First-principles data

BiCuO2 (C2/m), (010) surface, ending in BiCuO2 over BiCuO2
functional: r2SCAN
calculated surface band gap: 0.87 eV

NaCd$_2$AlF$_8$ (sodium cadmium aluminum fluoride) (Cmmm)
functional: r2SCAN
effective electron mass in the c direction: 0.52 mₑ
electron effective mass along a: 0.55 mₑ
m$_e$* along b: 0.61 mₑ

RbCrSe2 (R-3m), spins up-up-down-down
functional: TASK
largest local magnetic moment (spin contribution): 3.110 μB

RbCuMoCl$_6$ (rubidium copper molybdenum chloride) (C2)
functional: r²SCAN+U+rVV10
Néel temperature T$_N$: 35 K
T$_{ord}$ (mean field): 146 K
Curie–Weiss θ: -79 K
magnon band width: 77 meV
maximum magnon propagation speed: 8.6 km/s